Computed values

- RuTaO4 (Cmmm, no. 65): r²SCAN volume of the conventional unit cell 135.6 Å³, number of formula units Z 2
- Sr3Rh2Bi3 (Cmcm): r2SCAN+rVV10 volume of the unit cell 889.0 Å³, number of atoms in the cell 32
- InS (indium(II) sulfide) (Fmm2, no. 42): HSE06+D3 unit cell volume 434.5 Å³, number of formula units Z 8
- LuSc3O6 (C2/c, no. 15): GGA-PBE conventional cell volume 530.8 Å³, number of formula units Z 4
- rutile-type manganous fluoride: PBEsol+U volume of the unit cell 78.91 Å³, number of atoms in the cell 6
- Hg5ZnS2Te4 (P3m1, no. 156): GGA-PBEsol cell volume V (12 atoms) 363.6 Å³
- KMnSiO2F4 (P-1): r2SCAN+U volume of the unit cell (72 atoms) 1129 Å³
- TaCuAl (Imma, no. 74): GAM volume of the conventional unit cell (Z = 4) 175.2 Å³, volume per atom 14.60 Å³
- RbTlW2O8 (P-3m1, no. 164): HSE unit-cell volume (12 atoms) 241.2 Å³
- Al3Ga2P3As2 (R3m, no. 160): LAK cell volume V (hexagonal axes) 658.6 Å³, number of formula units Z 3
- Ag2CdGeS2Te2 (Fmm2, no. 42): HISS unit-cell volume (32 atoms) 871.6 Å³
- Ba2GaSbO6 (Fm-3m, no. 225): r²SCAN volume of the unit cell (40 atoms) 523.6 Å³, volume per atom 13.09 Å³